DFT results

Compound  Space group  System  Theory  Remark  Result
NbCu  Pmmn, #59  -  PBEsol+DMFT  -  largest screened d-shell local moment in the paramagnetic phase 0.096 Bohr magnetons; largest instantaneous d-shell magnetic moment 1.751 Bohr magnetons; m*/m_band 1.102
Sr3WN4  Pmn21  W vacancy, in the growth that favours it most  r²SCAN with HSE06 band edges  -  defect formation energy at mid-gap 4.27 eV
AlBAsSb  Pmm2  +4.5% uniaxial strain along [001], other dimensions held  HSE06  -  average DOS within approximately ±0.2 eV of the Fermi level 0.025 states/eV per atom
ZrW2MoC4  C2/m, #12  -  MACE-MPA-0 (machine-learned potential)  -  mean atomic volume 11.1 Å³ per atom
Pd2Ni  I4/mmm, #139  uniaxial ε_[001] = +3%, ε⊥ = 0  EAM (force field)  -  lowest ω_opt(Γ) (< 0 if imaginary) 103.2 1/cm
Ba3B2S6  C2/c, #15  -  r²SCAN+rVV10  -  shear modulus 19.8 GPa; E-modulus 50.3 GPa; Poisson's coefficient ν 0.27; volumetric mass density 3.60 g/cm³; bulk modulus of elasticity 36.5 GPa; AU 0.10
K3TlMn2Br8  P-3m1, #164  -  r²SCAN+U+rVV10  -  effective mass of electrons 2.70 mₑ
olivine magnesium orthosilicate  -  point defect Si_{Mg}, Wyckoff site 4c, atomic coordinates 0.22, 0.25, 0.49  HSE06  further charges may be stable  (+2/0) charge transition level above the VBM 4.90 eV; (+2/0) charge transition level below the CBM 1.79 eV
cesium hexachloroselenate  Fm-3m, #225  (110) face, slab thickness = 14.5 Å  PET-OMat-S (machine-learned potential)  -  surface formation energy 0.07 J/m2
K2PtSe2  Immm, #71  -  r²SCAN+rVV10  -  net magnetization 0.00 μB/atom
RbNp2F11  Ibam, #72  -  HSE06  -  calculated energy gap 3.66 eV
ZnHgSn2O6  R3  -  PBEsol  -  effective mass of electrons 0.13 mₑ